First-principles data

Task: estimate the r²SCAN result for ScCo₆Si₄ [P6̄m2].
Answer: average Sc Bader charge 1.64 e, average Co Bader charge -0.44 e and average Si Bader charge 0.25 e

Task: estimate the r²SCAN result for the (010) surface of PrMnB4 [Pbam] (ending in 2 B over Pr).
Answer: electron work function 3.62 eV

Q: What does GGA-PBEsol give for RbKBr2F2 [Cmcm]?
A: The average volume per atom is 24.9 Å3/atom.

Q: What does r2SCAN with HSE06 band edges give for interstitial H in ErMoO4Cl [C2/m]?
A: The number of unpaired electrons per defect of charge +1 is 0.00, the number of unpaired electrons per defect of charge 0 is 1 and the number of unpaired electrons per defect of charge -1 is 0.00.

Q: What does r2SCAN+rVV10 with HSE06 band edges give for the cubic ZrO₂(110)/orthorhombic MgTi₂O₅(001) interface?
A: The hole barrier from ZrO₂ into MgTi₂O₅ is 0.51 eV and the electron barrier from MgTi₂O₅ into ZrO₂ is 1.05 eV.

Task: estimate the r2SCAN+U result for NaDyNiWO₆ [P2₁] (remark: 4f moments left out).
Answer: volume dependence of the magnetic moment, ∂ln m/∂ln V 0.01 and incompressibility K 152 GPa

Q: What does r²SCAN give for Ba₂ZnIn₇ [P4̄m2]?
A: The crystallographic density D_x is 6.53 g/cm^3.

Task: estimate the r²SCAN result for C14 CrBe₂.
Answer: E_form -0.27 eV atom⁻¹